Calculations on BiAgCs₂Cl₆ double perovskite (space group Fm-3m, no. 225) with HSE06@PBE yield a calculated band gap of 2.86 eV. Measurements on it find a band gap of 2.77 eV (elpasolite (double perovskite), powder, indirect).

Calculations on Mg(BF4)2 (space group P21) with hybrid DFT (HSE06) yield a calculated band gap of 10.46 eV.